Computed values

formula; symmetry; system; method; remark; surface energy [J m-2]
CaCdPH; P63mc; (11-20) surface, 4.2 Å film; HISS; doubtful: it includes the strain energy of another functional's geometry; 0.68
Cu2Pd3Ba(10-10) slab; P6/mmm, #191; terminated by a half-occupied layer of BaPd over Cu; r²SCAN; -; 1.21
Co2NiCaO6(312) slab; Cmcm, #63; without spin polarization; r²SCAN+rVV10; -; 1.79
thallium fluorosilicate(01-12) slab; P-3m1, #164; -; r²SCAN+rVV10; -; 0.28
Sn7Ir3(111) slab; Im-3m, #229; -; r²SCAN; -; 0.78
AlGa2N3(010) slab; Imm2, #44; -; r²SCAN; -; 2.04
Ti2CuAl3; P63/mmc; (10-10) surface, 4.4 Å film; r²SCAN; -; 1.82
AuInI4; I-4; (114) surface; r²SCAN+rVV10; perhaps lowered by a distortion; 0.19
Al4SiO8(20-1) slab; C2/m, #12; -; r²SCAN+rVV10; -; 1.39
SnInAg2S4(110) slab; Pmn21, #31; terminated by InS over S; r²SCAN+rVV10; -; 0.35
W5Li2S12(025) slab; P2, #3; -; r²SCAN+rVV10; may be polar; 0.90
BeCu2SiTe4(100) slab; I-4, #82; -; r²SCAN; -; 0.64
RuPS(100) slab; P21/c, #14; terminated by S over Ru; r²SCAN; -; 0.91
TiPtAl; P63/mmc; (0001) surface; r²SCAN; -; 1.58
PdBaGe3(100) slab; I4mm, #107; slab thickness = 6.8 Å; r²SCAN; -; 0.75
yttrium sulfofluoride(110) slab; P213, #198; -; r²SCAN+rVV10; -; 0.92
chalcopyrite NaPN2; I-42d; (100) surface; r²SCAN; -; 1.76
ZrLa2CaO6(010) slab; P21/c, #14; slab thickness = 9.0 Å; SG4; doubtful: it includes the strain energy of another functional's geometry; 0.97
UTh2Y2O10(01-15) slab; R-3m, #166; -; r²SCAN; -; 0.90
NiCu; Pnma; (100) surface, 10.5 Å film; HSEsol; doubtful: it includes the strain energy of another functional's geometry; 1.45
uranium tetraaluminide(001) slab; Imma, #74; -; r²SCAN; -; 1.39
La2GeAs(101) slab; Cmcm, #63; -; r²SCAN; -; 0.71
Ni2Mo(001) slab; I4/mmm, #139; slab thickness = 21.5 Å; r²SCAN; -; 2.37
K3NpO4(OH)2·2H2O(100) slab; P21/c, #14; terminated by H over O and K; r²SCAN; -; 0.33
SnNiPdTi(110) slab; F-43m, #216; slab thickness = 6.6 Å; HSE06; doubtful: it includes the strain energy of another functional's geometry; 1.54
PdIrSi2(001) slab; P21/m, #11; slab thickness = 12.1 Å; r²SCAN+SOC; doubtful: it includes the strain energy of another functional's geometry; 2.02
Cu2CoSc3(010) slab; Cmmm, #65; slab thickness = 13.4 Å; SevenNet-0 (machine-learned potential); -; 0.99
LiNi4Be3; Im-3m; (310) surface, no spin; r²SCAN; -; 2.41
WV2Si2(100) slab; P4/mbm, #127; slab thickness = 9.7 Å; r²SCAN+SOC; doubtful: it includes the strain energy of another functional's geometry; 2.50
Mn2HoSi2(100) slab; I4/mmm, #139; slab thickness = 3.8 Å; PBEsol; -; 2.21
Sc2Se2Te; Immm; (100) surface, 3.9 Å film; HSE06; -; 0.60
Sn2Sc6O(0001) slab; P-3m1, #164; -; r²SCAN; -; 1.08